Computed values

At the r2SCAN level, Ge1 Mn1 N3 Zr1 (P-1) shows a total spin moment per formula unit of 0.00 μB.
According to r2SCAN+rVV10, Sr2SnO4 (Cmce) has a net magnetic moment of 0.00 μB per formula unit.
At the r2SCAN+U level, Lu2CoMnO6 (P21/c) shows a magnetic moment of 6.0 μB per formula unit.
At the r2SCAN level, Ni11Fe4S16 (P-3m1) shows a net moment of 8.00 μB/formula unit.
At the r2SCAN+rVV10 level, As4 Ba3 Ge2 (P21/c) shows a magnetic moment per formula unit of 0.00 μB.
According to HSE06+D3, Cr1 S1 Se3 Ti1 Zn1 (P41) has a total spin moment of 4.00 μB per formula unit.
At the r2SCAN level, P2 S6 Ti1 (Fdd2) shows a magnetic moment per formula unit of 0.00 μB.
At the PBE level, Bi4 Br2 Ir1 (I4/m) shows a total magnetic moment per formula unit of 0.00 μB.
At the LDA level, CoIr3Ni2Si3 (P3m1) (remark: another spin order may be lower) shows a net magnetic moment of 1.18 μB per formula unit.
According to r2SCAN, Ge1 In1 O2 (R-3m) has a net magnetisation per formula unit of 0.00 Bohr magnetons.
At the r2SCAN level, Ba1 Bi2 Pd1 (P4/nmm) shows a total spin moment per formula unit of 0.00 μB.
According to OFR2, Mn1 O4 Ti1 (I-4m2) has a total spin moment of 3.0 μB per formula unit.